Calculated properties

Task: estimate the r2SCAN+rVV10 result for AsSe2 in C2.
Answer: ρ 4.82 g cm⁻³, signed distance to the hull of all other phases (positive above) 13 meV per atom and atomization energy per atom 2.91 eV per atom

Task: estimate the DFT (r2SCAN) result for CaThSb2 in R-3m.
Answer: ρ 6.47 g cm⁻³, signed distance to the hull of all other phases (positive above) -40 meV per atom and atomization energy per atom 4.50 eV per atom

Task: estimate the r2SCAN+U result for BaVWO6 in C2/c.
Answer: ρ 5.87 g cm⁻³ and signed distance to the hull of all other phases (positive above) 48 meV per atom

Task: estimate the DFT-PBEsol result for ScZr6NbN8 in Fm-3m.
Answer: ρ 7.18 g cm⁻³, signed distance to the hull of all other phases (positive above) 37 meV per atom and electronic DOS g(EF) 0.33 per eV per atom

Q: What does r2SCANh give for Ba3Sm4O9 in C2/m?
A: The ρ is 6.92 g cm⁻³ and the signed distance to the hull of all other phases (positive above) is 60 meV per atom.

Task: estimate the DFT (r2SCAN) result for Sn4WO11 in P-1.
Answer: ρ 7.25 g cm⁻³, signed distance to the hull of all other phases (positive above) 51 meV per atom and atomization energy per atom 5.19 eV per atom

Task: estimate the r2SCAN+rVV10 result for W2MoTe2Se4 in P3m1.
Answer: ρ 8.33 g cm⁻³

Q: What does DFT (r2SCAN) give for Sc4FeAu3 in P4/mmm?
A: The ρ is 9.19 g cm⁻³.

Task: estimate the DFT-PBEsol result for UCo3Si2 in C2/m.
Answer: ρ 9.95 g cm⁻³, signed distance to the hull of all other phases (positive above) 50 meV per atom and electronic DOS g(EF) 0.75 per eV per atom

Q: What does DFT (r2SCAN) give for In4Al2AsBi5 in P3m1?
A: The ρ is 6.513 g cm⁻³, the average nearest-neighbor distance ⟨dNN⟩ is 2.775 Å, the cell length a is 4.613 Å, the c-axis lattice parameter is 22.59 Å and the mean Bi-site bond distance (CN = 4) is 2.846 Å.

Task: estimate the DFT-PBEsol result for Cs2Rb2TlBr5 in C2.
Answer: ρ 4.142 g cm⁻³, average nearest-neighbor distance ⟨dNN⟩ 3.352 Å, cell length a 15.43 Å, cell length b 6.974 Å, c-axis lattice parameter 10.93 Å and β (conventional cell) 134.8 degrees

Q: What does DFT (r2SCAN) give for GaNb(PO4)2(SO4) in Cc?
A: The ρ is 3.23 g cm⁻³.